Simulation summary

1. antifluorite rubidium(I) oxide: hybrid DFT (HSE06) calculated band gap 2.6 eV
2. Cu1 Ni3 O1 (Pm-3m): DFT (r2SCAN) calculated band gap 0.0 eV